Computed values

compound & symmetry & system & theory & result & expt. \\
\hline
tetragonal RbMg2AlSe4 & #121 & - & DFT-r2SCAN & crystal density 3.62 g/cm^3; formation energy with respect to competing phases 114 meV atom⁻¹; cohesive energy Ec 3.54 eV/atom & - \\
orthorhombic CaIr2B2 & #70 & - & DFT-PBE & crystal density 9.97 g/cm^3; cohesive energy Ec 6.49 eV/atom; D(EF) 0.16 per eV per atom & - \\
rhombohedral LiV2F6 & #146 & - & DFT-r2SCAN & crystal density 3.55 g/cm^3; formation energy with respect to competing phases 40 meV atom⁻¹; cohesive energy Ec 4.99 eV/atom; D(EF) 0.38 per eV per atom & - \\
rhombohedral sodium bismuth sulfide (NaBiS2) & #166 & no spin & DFT-PBE & crystal density 5.02 g/cm^3; cohesive energy Ec 3.19 eV/atom & - \\
monoclinic Ba2BiO3I & #10 & - & r²SCAN+rVV10 & crystal density 5.81 g/cm^3; formation energy with respect to competing phases 62 meV atom⁻¹; cohesive energy Ec 4.67 eV/atom & - \\
orthorhombic Na2CuP & #63 & - & DFT-r2SCAN & crystal density 3.01 g/cm^3; formation energy with respect to competing phases -41 meV atom⁻¹; cohesive energy Ec 2.83 eV/atom & - \\
orthorhombic CsFeO2 & #46 & - & DFT-r2SCAN & crystal density 4.98 g/cm^3; cohesive energy Ec 4.54 eV/atom & - \\
orthorhombic Cs2Pd & #62 & no spin & r²SCAN+rVV10 & crystal density 5.08 g/cm^3; cohesive energy Ec 1.96 eV/atom & - \\
rhombohedral Bi2GeSe4 & #166 & - & r²SCAN+rVV10 & crystal density 7.08 g/cm^3; formation energy with respect to competing phases 27 meV atom⁻¹; cohesive energy Ec 3.21 eV/atom & - \\
hexagonal RbTa2AsS2 & #194 & no spin & r²SCAN+rVV10 & crystal density 8.34 g/cm^3; cohesive energy Ec 5.53 eV/atom; D(EF) 0.15 per eV per atom & - \\
ErMg & Pm-3m & - & DFT-r2SCAN & crystal density 5.99 g/cm^3; D(EF) 1.18 per eV per atom & - \\
tetragonal sodium thioantimonate & #114 & - & r²SCAN+rVV10 & crystal density 2.92 g/cm^3; formation energy with respect to competing phases -20 meV atom⁻¹; cohesive energy Ec 3.26 eV/atom & - \\
tetragonal HgAl2S4 & #82 & - & DFT-PBEsol & crystal density 4.104 g/cm^3; mean distance to the closest neighbouring atom 2.304 Å; lattice parameter a 5.508 Å; c-axis lattice parameter 10.21 Å; average distance from the Hg site to its 4 nearest neighbors 2.543 Å & density = 4.11 g/cm³ (tetragonal, chalcopyrite type, X-ray density), a = 5.488, c = 10.26 Å (defect chalcopyrite, 298 K) \\
orthorhombic NiMnO2 & #59 & - & r²SCAN+U & crystal density 6.05 g/cm^3; formation energy with respect to competing phases 15 meV atom⁻¹ & - \\
tetragonal URh2Si2 & #139 & - & DFT-r2SCAN & crystal density 10.11 g/cm^3; cohesive energy Ec 6.11 eV/atom; D(EF) 0.57 per eV per atom & - \\
rhombohedral ScSn3F9 & #148 & - & r²SCAN+rVV10 & crystal density 4.35 g/cm^3; formation energy with respect to competing phases 13 meV atom⁻¹; cohesive energy Ec 4.73 eV/atom & - \\
orthorhombic manganese chromate (MnCrO4) & #63 & - & r²SCAN+rVV10 & crystal density 4.00 g/cm^3; formation energy with respect to competing phases 152 meV atom⁻¹; cohesive energy Ec 5.11 eV/atom; D(EF) 0.04 per eV per atom & - \\
hexagonal La2Au & #189 & - & DFT-r2SCAN & crystal density 8.78 g/cm^3; formation energy with respect to competing phases 88 meV atom⁻¹; cohesive energy Ec 4.30 eV/atom; D(EF) 1.23 per eV per atom & - \\
monoclinic Rb2K(TeO3)F & #8 & - & DFT-r2SCAN & crystal density 3.91 g/cm^3; formation energy with respect to competing phases 4 meV atom⁻¹; cohesive energy Ec 3.69 eV/atom & - \\
TiMo3 & Cmmm & - & DFT-PBEsol & crystal density 9.062 g/cm^3; mean distance to the closest neighbouring atom 2.691 Å; lattice parameter a 3.131 Å; lattice parameter b 4.473 Å; c-axis lattice parameter 8.783 Å; average distance from the Ti site to its 8 nearest neighbors 2.719 Å & - \\
monoclinic (HClO)2(Cl2) & #14 & - & PBE+D3 & crystal density 1.80 g/cm^3 & - \\
hexagonal SrCu & #194 & - & r²SCAN+rVV10 & crystal density 4.10 g/cm^3; formation energy with respect to competing phases -25 meV atom⁻¹; cohesive energy Ec 3.09 eV/atom; D(EF) 0.50 per eV per atom & - \\
rhombohedral Ca2BN2(N3) & #166 & - & DFT-r2SCAN & crystal density 2.17 g/cm^3; formation energy with respect to competing phases 34 meV atom⁻¹; cohesive energy Ec 5.14 eV/atom & - \\
tetragonal LuAcO3 & #140 & - & DFT-PBEsol & crystal density 10.04 g/cm^3 & - \\
orthorhombic CsLi2Mn3Sn3 & #65 & - & DFT-r2SCAN & crystal density 3.30 g/cm^3; cohesive energy Ec 2.17 eV/atom; D(EF) 0.441 per eV per atom & - \\
half-Heusler LiMgBi & - & - & DFT-r2SCAN & crystal density 5.13 g/cm^3; cohesive energy Ec 2.40 eV/atom & - \\
tetragonal Eu3Hg2 & #127 & - & DFT-r2SCAN & crystal density 8.82 g/cm^3; formation energy with respect to competing phases 21 meV atom⁻¹; cohesive energy Ec 1.98 eV/atom; D(EF) 1.28 per eV per atom & - \\
Tl3Ni2MnCl9 & Cmmm & - & r²SCAN+U+rVV10 & crystal density 5.31 g/cm^3; formation energy with respect to competing phases 26 meV atom⁻¹ & - \\
Pd2MnSn & Fm-3m & - & DFT-r2SCAN & crystal density 9.84 g/cm^3; formation energy with respect to competing phases -5 meV atom⁻¹; cohesive energy Ec 4.20 eV/atom; D(EF) 0.38 per eV per atom & - \\
WIr3 & Pm-3m & - & DFT-r2SCAN & crystal density 21.79 g/cm^3; cohesive energy Ec 7.63 eV/atom; D(EF) 0.65 per eV per atom & - \\
rhombohedral PTe3 & #166 & - & r²SCAN+rVV10 & crystal density 5.72 g/cm^3; formation energy with respect to competing phases 198 meV atom⁻¹; cohesive energy Ec 2.57 eV/atom; D(EF) 0.42 per eV per atom & - \\
Rh2BeSi & Fm-3m & - & DFT-r2SCAN & crystal density 8.75 g/cm^3; cohesive energy Ec 5.69 eV/atom; D(EF) 0.23 per eV per atom & - \\